Computed values

According to GGA-PBEsol, rhombohedral ordered Ge₀.₅Si₃.₅C in R3m, No. 160 has an elastic Debye temperature of 572.2 K.
At the optB88-vdW level, Rb2GeClIBr2 in Immm shows an elastic Debye temperature of 129.4 K.
According to r²SCAN, orthorhombic SrBaCaNSb in Pmmm, No. 47 has an elastic Debye temperature of 305.1 K.
At the r²SCAN level, HgZrF6 in R-3 (remark: doubtful: it relaxed to a cell whose proportions differ from the given one's by over 8%) shows an elastic Debye temperature of 170.9 K.
At the r²SCAN level, Zr3Au6Fe2Co in C2/m shows an elastic Debye temperature of 237.9 K.
According to rev-vdW-DF2, trigonal Sr₂MgS₃ in P-3m1, No. 164 has an elastic Debye temperature of 358.0 K.
According to GGA-PBEsol, cubic NpN₂ in Fm-3m, No. 225 has an elastic Debye temperature of 426.3 K.
According to SevenNet-0 (machine-learned potential), monoclinic BaBi₂S₃O₃ in Cm, No. 8 has an elastic Debye temperature of 193.8 K.
At the GFN1-xTB (tight binding) level, Ga5P4As in Imm2 shows an elastic Debye temperature of 355.8 K.
According to r²SCAN, Cs2AlH3F2 in Amm2 has an elastic Debye temperature of 250.7 K.
According to SevenNet-0 (machine-learned potential), NaVO2 in P2/c has an elastic Debye temperature of 529.2 K.
According to r²SCAN, monoclinic Nb₈Ni₃Au in C2/m, No. 12 has an elastic Debye temperature of 357.9 K.
According to r²SCAN, monoclinic BaHBrCl in Pm, No. 6 has an elastic Debye temperature of 170.7 K.
At the HSE level, tetragonal MoRuHg in I4mm, No. 107 shows an elastic Debye temperature of 320.4 K.
At the GGA-PBEsol level, tetragonal KLi₂BiS₄ in I-42m, No. 121 shows an elastic Debye temperature of 225.5 K.
At the GGA-PBEsol level, orthorhombic HfSSe in Pnma, No. 62 shows an elastic Debye temperature of 267.5 K.
According to GGA-PBEsol, Sn2BO3Br in P321 has an elastic Debye temperature of 237.2 K.
At the GGA-PBEsol level, cubic Sc₄PN₃ in Pm-3m, No. 221 shows an elastic Debye temperature of 769.2 K.
According to GGA-PBEsol, KSnS2 in R-3m has an elastic Debye temperature of 237.9 K.
According to HSE, WRu2Zn in P4/mmm has an elastic Debye temperature of 397.3 K.
At the HSE level, hexagonal MoRu₂Ni in P-6m2, No. 187 shows an elastic Debye temperature of 450.0 K.
According to GGA-PBEsol, GaSiO3 in P-31m has an elastic Debye temperature of 613.5 K.